ilmenite FeTiO3 was studied in AM05, where its magnetic moment per atom equals 0.80 μB per atom.
Within r2SCAN, LaMnRhSi2 in #119 is found to have a magnetic moment per atom of 0.00 μB per atom.